Computed values

formula, space group, theory, result
tetragonal SnInPt2, P4/mmm, PET-OMAD-S (machine-learned potential), cell volume V 71.55 Å³; number of formula units Z 1
trigonal Sn2Ir2Mg, P-3m1, AM05, cell volume 92.87 Å³; number of formula units Z 1